Calculated properties

1. Fe2CoPt [Pmmm]: EAM (force field) cell volume V 47.75 Å³, number of atoms in the cell 4
2. In4AuNi7 [P-6m2, No. 187]: PET-OMat-S (machine-learned potential) cell volume V (12 atoms) 178.7 Å³, volume per atom 14.90 Å³
3. MoB [P-6m2, No. 187]: DFT-PBE unit-cell volume 22.82 Å³, number of formula units Z 1
4. LaN3O9 [P21/c, No. 14]: r2SCAN+rVV10 unit cell volume 708.2 Å³, number of atoms in the cell 52
5. InAu6Ag2Sb [C2, No. 5]: vdW-DF-cx unit cell volume (Z = 2) 364.9 Å³, volume per atom 18.24 Å³
6. Sn3Ga2Sr [Cmcm, No. 63]: DFT-r2SCAN unit-cell volume (24 atoms) 688.8 Å³
7. Sc2ZnSiO6 [I4/m, No. 87]: DFT (LDA) unit cell volume (Z = 2) 186.9 Å³
8. Te [P3121]: DFT (LDA) volume of the conventional unit cell 93.14 Å³, number of atoms in the cell 3
9. cubic Heusler GaMnNi2: DFT-PBEsol unit cell volume 186.2 Å³, number of atoms in the cell 16
10. RuAu2O5 [Pmmm, No. 47]: DFT-r2SCAN unit cell volume (Z = 1) 111.0 Å³
11. BaAgP [Cmcm]: DFT-PBEsol conventional cell volume (Z = 4) 300.5 Å³
12. Ta4HfGa4Sr7O24 [R3, No. 146]: DFT-r2SCAN unit-cell volume (hexagonal axes, Z = 3) 1502 Å³